Simulation summary

NaGdCu2F8 (I422) by r2SCAN meta-GGA => computed band gap 2.12 eV
P-4m2 Ga2AsP (100) [zincblende (110)] with an I-42d ZnSiAs2 (110) overlayer by HSE06 hybrid DFT (remark: not checked against measurements) => VBO (ZnSiAs2 relative to Ga2AsP) 0.07 eV, CBO (ZnSiAs2 relative to Ga2AsP) 0.00 eV
LaAu(CO3)2 (C2/c) by r2SCAN meta-GGA => convex hull distance ΔE_hull 64 meV atom⁻¹, E_coh 5.83 eV/atom, mass per unit volume 5.24 g cm⁻³, energy of formation including the spin-orbit interaction -1.864 eV/atom
Pnma InSbS3 (001)/P2_12_12_1 BaSiO3 (001) interface by r2SCAN+rVV10 => work of separation (WoS) 0.34 J/m2, minimum distance across the interface d_min 2.11 angstrom, interface dipole Δ 1.42 eV